NaTbS₂ (space group #166) by r²SCAN -> rms displacement at 298 K (Na, c) 0.122 Å, rms displacement at 298 K (Na, perpendicular to c) 0.136 Å, rms displacement at 298 K (Tb, c) 0.098 Å, rms displacement at 298 K (Tb, perpendicular to c) 0.078 Å, rms displacement at 298 K (S, c) 0.093 Å, rms displacement at 298 K (S, perpendicular to c) 0.087 Å
Sc4N2Se3 (space group C2/m) by r²SCAN -> rms displacement at 298 K (Se, a) 0.081 Å, rms displacement at 298 K (Se, b) 0.073 Å, rms displacement at 298 K (Se, c) 0.090 Å
K₃Eu(PO₄)₂ (space group #11) by r²SCAN -> rms displacement at 298 K (P, a) 0.080 Å, rms displacement at 298 K (P, b) 0.082 Å, rms displacement at 298 K (P, c) 0.074 Å, rms displacement at 298 K (O, a) 0.116 Å, rms displacement at 298 K (O, b) 0.122 Å, rms displacement at 298 K (O, c) 0.104 Å
ordered Cs₀.₅Rb₀.₅Te₀.₅Se₀.₅ (space group #156) by r²SCAN+rVV10 -> rms displacement at 298 K (Cs, c) 0.188 Å, rms displacement at 298 K (Cs, perpendicular to c) 0.167 Å, rms displacement at 298 K (Rb, c) 0.228 Å, rms displacement at 298 K (Rb, perpendicular to c) 0.161 Å, rms displacement at 298 K (Te, c) 0.163 Å, rms displacement at 298 K (Te, perpendicular to c) 0.183 Å